Computed values

AlCu5Ni6 (Immm, orthorhombic) by MACE-MPA-0 (machine-learned potential) => volume of the unit cell 275.9 Å³, number of atoms in the cell 24
ZnCoBa2S4 (P4/mmm, tetragonal) by DFT-PBEsol => volume of the unit cell 210.2 Å³, number of atoms in the cell 8, volume per atom 26.28 Å³
NpTh2N5 (C2/c, monoclinic) by DFT-r2SCAN => volume of the unit cell 493.4 Å³, number of atoms in the cell 32, volume per atom 15.42 Å³
Ga2InNi (Cmcm, orthorhombic) by DFT-r2SCAN => volume of the unit cell (16 atoms) 260.3 Å³
Ag2SrSiO3Se (P1, triclinic) by MACE-MPA-0+D3(BJ) (machine-learned potential) => volume of the unit cell 137.2 Å³, number of atoms in the cell 8
AgSrBa2 (R3m, rhombohedral) by r²SCAN+D3(BJ)-ATM => volume of the unit cell (hexagonal axes) 619.2 Å³, number of atoms in the cell 12, volume per atom 51.60 Å³
SrAsSe2F (P4/nmm, tetragonal) by r²SCAN+rVV10 => volume of the unit cell (Z = 2) 218.6 Å³
AlRu2La2 (Immm, orthorhombic) by DFT-r2SCAN => volume of the unit cell 219.4 Å³, number of formula units Z 2